Calculated properties

monoclinic SnTeSe4 (space group P2/m, no. 10), conduction electrons by HSE06 + SOC -> Seebeck coefficient S at T = 900 K and doping concentration 1e+18 cm⁻³ 15 μV/K, Seebeck coefficient S at T = 900 K and doping concentration 1e+19 cm⁻³ -33 μV/K, Seebeck coefficient S at T = 900 K and doping concentration 1e+20 cm⁻³ -135 μV/K
trigonal Ga2VBr2Cl6 (space group P-3, no. 147) by r2SCAN+U+rVV10 -> Ga–Cl nearest-neighbor distance 2.23 angstrom, Ga–Br nearest-neighbor distance 2.25 angstrom, V–Cl nearest-neighbor distance 2.50 angstrom
monoclinic Zr2S2SeTe (space group Cm, no. 8) by LDA -> N(E) within ~0.2 eV of EF 0.122 states/eV per atom
layered LiCoO2 by r2SCAN+U -> highest LO frequency of the IR-active modes 712 1/cm